DFT results

With PBEsol, we obtain for GaGe₁₁ (space group Cm, monoclinic) a volume of the conventional unit cell of 439.5 Å³ and a number of atoms in the cell of 24.
Calculations on CrWF₆ (space group R3̄, rhombohedral) with r2SCAN yield a volume of the conventional unit cell (hexagonal axes, Z = 3) of 304.3 Å³.
Calculations on MgCuAu₄ (space group C2/m, monoclinic) with r2SCAN yield a volume of the conventional unit cell of 197.5 Å³ and a number of formula units Z of 2.
Calculations on magnesium (space group Im3̄m, cubic) with PET-OMAD-S (machine-learned potential) yield a volume of the conventional unit cell (2 atoms) of 44.81 Å³ and a volume per atom of 22.41 Å³.
Calculations on Ti₂Al (space group P6₃/mmc, hexagonal) with r2SCAN+rVV10 yield a volume of the conventional unit cell (Z = 2) of 98.11 Å³.
Calculations on C20H15BrO3S (space group P21) with r2SCAN+rVV10 yield a volume of the conventional unit cell (Z = 2) of 824.8 Å³.
Calculations on BaMgSbH (space group P3m1, trigonal) with r2SCAN+rVV10 yield a volume of the conventional unit cell (Z = 1) of 101.2 Å³ and a volume per atom of 25.31 Å³.
With HISS, we obtain for AlFeB₂O₆ (space group R3̄, rhombohedral) (remark: not the ground state) a volume of the conventional unit cell (hexagonal axes, Z = 3) of 249.7 Å³ and a volume per atom of 8.325 Å³.
Calculations on MgSi₅ (space group P2₁/m, monoclinic) with r2SCAN yield a volume of the conventional unit cell of 954.2 Å³, a number of atoms in the cell of 48 and a volume per atom of 19.88 Å³.
With PET-OMat-S (machine-learned potential), we obtain for Ti₄Zr₄BiSb₃ (space group Amm2, orthorhombic) a volume of the conventional unit cell (24 atoms) of 519.4 Å³.
Calculations on Ba₂CaB₂N₄ (space group R3̄m, rhombohedral) with r2SCAN+rVV10 yield a volume of the conventional unit cell (hexagonal axes) of 2741 Å³, a number of formula units Z of 18 and a volume per atom of 16.92 Å³.
With r2SCAN+U, we obtain for FeInHf₂O₆ (space group Ibca, orthorhombic) a volume of the conventional unit cell (Z = 8) of 1045 Å³.
With HSEsol, we obtain for dicopper tin trisulfide (space group Imm2, orthorhombic) a volume of the conventional unit cell of 235.0 Å³ and a number of atoms in the cell of 12.
Calculations on LiNbIrIn (space group F-43m) with r2SCAN yield a volume of the conventional unit cell of 253.9 Å³ and a number of atoms in the cell of 16.
Calculations on WAlBi (space group I4mm) with PET-OMat-S (machine-learned potential) yield a volume of the conventional unit cell of 114.0 Å³ and a number of formula units Z of 2.
Calculations on AgAlTiSe4 (space group I-4) with PBEsol yield a volume of the conventional unit cell (Z = 2) of 352.0 Å³.
With PBEsol, we obtain for Sc₂ZnGa (space group Fm3̄m, cubic) a volume of the conventional unit cell of 287.8 Å³ and a number of atoms in the cell of 16.
Calculations on ScMgPd₂ (space group Fm3̄m, cubic) with r2SCAN yield a volume of the conventional unit cell (Z = 4) of 269.8 Å³.
Calculations on Na₂CdZnF₆ (space group Fm3̄m, cubic) with optB88-vdW yield a volume of the conventional unit cell of 598.5 Å³, a number of formula units Z of 4 and a volume per atom of 14.96 Å³.
With r2SCAN, we obtain for SmNi₂As₂ (space group P4/nmm, tetragonal) a volume of the conventional unit cell (Z = 2) of 162.1 Å³.
Calculations on Fe₅Ga₂Sn (space group I4/mmm, tetragonal) with MACE-MPA-0 (machine-learned potential) (remark: doubtful: it relaxed to a cell whose proportions differ from the given one's by over 8%) yield a volume of the conventional unit cell of 212.1 Å³ and a number of formula units Z of 2.
With r2SCAN, we obtain for Tl₂Cu₂ZrTe₄ (space group P4₂/mcm, tetragonal) a volume of the conventional unit cell of 544.0 Å³ and a number of formula units Z of 2.
Calculations on EuGe2-type CaSi2 (space group P-3m1) with PBEsol yield a volume of the conventional unit cell (Z = 1) of 62.53 Å³ and a volume per atom of 20.84 Å³.
With r2SCAN+rVV10, we obtain for AlTiS₃ (space group C2/m, monoclinic) a volume of the conventional unit cell (160 atoms) of 2896 Å³.
Calculations on hcp Co (space group P63/mmc) with PBEsol yield a volume of the conventional unit cell of 20.74 Å³, a number of atoms in the cell of 2 and a volume per atom of 10.37 Å³.
Calculations on La₃As₂Bi (space group P3̄m1, trigonal) with r2SCAN yield a volume of the conventional unit cell of 192.0 Å³ and a number of formula units Z of 1.
Calculations on LaAuSb₂ (space group P4/nmm, tetragonal) with BLYP yield a volume of the conventional unit cell of 229.5 Å³ and a number of atoms in the cell of 8.
Calculations on tungsten mononitride (space group C2/m, monoclinic) with vdW-DF-cx yield a volume of the conventional unit cell of 86.91 Å³ and a number of formula units Z of 4.
Calculations on YCoGe₂ (space group Cmcm, orthorhombic) with SevenNet-l3i5 (machine-learned potential) yield a volume of the conventional unit cell of 286.7 Å³ and a number of formula units Z of 4.
Calculations on ScPd₂Zn₂ (space group C2/m, monoclinic) with r2SCAN yield a volume of the conventional unit cell of 158.4 Å³ and a number of formula units Z of 2.
Calculations on Bi₂Ga₄O₉ (space group Pbam, orthorhombic) with revPBE yield a volume of the conventional unit cell of 420.6 Å³ and a number of atoms in the cell of 30.
With r2SCAN+rVV10, we obtain for SbO(AsO₄) (space group P2₁2₁2₁, orthorhombic) a volume of the conventional unit cell (28 atoms) of 392.0 Å³ and a volume per atom of 14.00 Å³.